Calculated properties

compound  space group  system  method  (S²σ/τ)_max at T = 300 K [×10¹⁰ W/(m K² s)]  (S²σ/τ)_max at T = 600 K [×10¹⁰ W/(m K² s)]  (S²σ/τ)_max at T = 900 K [×10¹⁰ W/(m K² s)]
ScNbS₄  C2/m, No. 12  conduction electrons  HSE06 + spin-orbit coupling  9.4  28  45